DFT results

tetragonal NaTl₃Se₄ (#124) by r2SCAN+rVV10 => net moment 0.00 μB/formula unit
monoclinic Co₅Ag₂ (#12) by r2SCAN+rVV10 (remark: another spin order may be lower) => total spin moment per formula unit 9.2 μB
rhombohedral MnFe₁₄Co (#160) by r2SCAN => total magnetic moment 42.43 μB per formula unit
tetragonal MnCoPtNi₉ (#99) by PBE (remark: another spin order may be lower) => magnetic moment 11.05 μB/formula unit
orthorhombic LuIn₃O₆ (#24) by r2SCAN => magnetic moment 0.00 μB/formula unit
Li3CdGe (R3m) by r2SCAN+rVV10 => total spin moment 0.00 μB/formula unit
hexagonal BaPd₂Cd₃ (#191) by r2SCAN => total spin moment 0.00 μB per formula unit
HgZnGeS4 (I-4) by r2SCAN => total spin moment per formula unit 0.00 μB